Computed values

According to MACE-MPA-0 (machine-learned potential), ordered Ta0.5Nb0.5W2 in Cmm2 has a lowest optical phonon at the zone centre (negative if imaginary) of 52.95 cm⁻¹. At the PET-OMat-S (machine-learned potential) level, Nb2PbC in P63/mmc shows a lowest optical phonon at the zone centre (negative if imaginary) of 52.29 cm⁻¹. At the HSE06+D3 level, PCl3 in P6_3 (at 0.5 GPa) shows a lowest optical phonon at the zone centre (negative if imaginary) of 40.31 cm⁻¹. According to DFT (LDA), hcp Al in P63/mmc (+3.6% shear strain between [1-100] and [0001]) has a lowest optical phonon at the zone centre (negative if imaginary) of 139.4 cm⁻¹. According to GFN1-xTB (tight binding), ZrTi4N4 in I4/m (under biaxial strain of -1.5% in the (001) plane) has a lowest optical phonon at the zone centre (negative if imaginary) of 203.0 cm⁻¹. At the DFT-PBEsol level, Mg4RhAg in P4/mmm shows a lowest optical phonon at the zone centre (negative if imaginary) of 64.00 cm⁻¹. According to DFT-r2SCAN, Li3Cl2At in Imm2 ((001) in-plane biaxial strain of +2.4%, no out-of-plane cell relaxation) has a lowest optical phonon at the zone centre (negative if imaginary) of 61.19 cm⁻¹, a mean electronic relative permittivity of 2.838 and a long-wavelength refractive index (mean over directions) of 1.685. At the DFT-PBEsol level, AlN in R3m shows a lowest optical phonon at the zone centre (negative if imaginary) of 136.2 cm⁻¹, a mean lattice thermal conductivity at 300 K of 203.4 W/(m K), a lattice thermal conductivity across the c axis at 300 K of 225.9 W/(m K), a lattice thermal conductivity along the c axis at 300 K of 158.5 W/(m K) and a mean lattice thermal conductivity at 300 K with a single isotope of each element of 203.7 W/(m K). When AlN (hexagonal, P63mc) is measured, the thermal conductivity is 285 W/(m K). When AlN (phase not stated) is measured, the thermal conductivity is 185 W/(m K) (ceramic, sintered with 5% YF3, yttrium aluminate second phase). When AlN (wurtzite, P63mc) is measured, the thermal conductivity is 180 W/(m K) (ceramic). According to r²SCAN+D3(BJ), ZrS3 in P21/m (+2% uniaxial strain along [100]) has a lowest optical phonon at the zone centre (negative if imaginary) of 82.01 cm⁻¹. According to SevenNet-l3i5 (machine-learned potential), KCs2OCl in P4/mmm has a lowest optical phonon at the zone centre (negative if imaginary) of -47.90 cm⁻¹. At the DFT-r2SCAN level, CaLaRhCu in Amm2 shows a lowest optical phonon at the zone centre (negative if imaginary) of 71.51 cm⁻¹. At the DFT-PBEsol level, SnTiBa2Se6 in Fm-3m shows a lowest optical phonon at the zone centre (negative if imaginary) of -89.32 cm⁻¹. According to DFT-r2SCAN, B2PSb in R3m (+1% strain applied along the [11-20] axis) has a lowest optical phonon at the zone centre (negative if imaginary) of 86.62 cm⁻¹. According to PET-OMAD-S (machine-learned potential), clausthalite (PbSe) (under biaxial strain of +1.2% in the (110) plane) has a lowest optical phonon at the zone centre (negative if imaginary) of 31.51 cm⁻¹. At the HSE06+D3 level, 2H-SnS2 in P-3m1 ([0001], [11-20] shear strain component = +0.75%) shows a lowest optical phonon at the zone centre (negative if imaginary) of 205.9 cm⁻¹. At the DFT-HSE06 level, TlTeS in Cmcm (at 4.5 GPa) (remark: doubtful: it relaxed to a cell whose proportions differ from the given one's by over 8%) shows a lowest optical phonon at the zone centre (negative if imaginary) of 31.50 cm⁻¹. At the PET-OMAD-S (machine-learned potential) level, YAgS2 in P3m1 shows a lowest optical phonon at the zone centre (negative if imaginary) of 70.85 cm⁻¹, a mean lattice thermal conductivity at 300 K of 1.288 W/(m K), a lattice thermal conductivity across the c axis at 300 K of 1.530 W/(m K), a lattice thermal conductivity along the c axis at 300 K of 0.803 W/(m K) and a mean lattice thermal conductivity at 300 K with a single isotope of each element of 1.290 W/(m K). At the vdW-DF2 level, PbCaSO6 in P312 shows a lowest optical phonon at the zone centre (negative if imaginary) of 52.83 cm⁻¹. At the PET-OMat-S (machine-learned potential) level, Zr3SeS in Cmcm shows a lowest optical phonon at the zone centre (negative if imaginary) of 77.63 cm⁻¹. At the DFT-PBEsol level, Ag2POF5 in Imm2 (same cell size and shape as Ag2AsOF5) shows a lowest optical phonon at the zone centre (negative if imaginary) of -40.38 cm⁻¹, a mean electronic relative permittivity of 2.345 and a long-wavelength refractive index (mean over directions) of 1.531. According to CHGNet 0.3.0 (machine-learned potential), MnAgF6 in R-3 has a lowest optical phonon at the zone centre (negative if imaginary) of 80.07 cm⁻¹. At the DFT-r2SCAN level, ordered V5In0.5Ga0.5 in C2/m shows a lowest optical phonon at the zone centre (negative if imaginary) of 80.43 cm⁻¹. At the MACE-MPA-0 (machine-learned potential) level, CrPbF6 in R-3m shows a lowest optical phonon at the zone centre (negative if imaginary) of -76.92 cm⁻¹. According to DFT-r2SCAN, Ir2CoScB2 in Cccm ((010) in-plane biaxial strain of +2%, no out-of-plane cell relaxation) has a lowest optical phonon at the zone centre (negative if imaginary) of 14.96 cm⁻¹.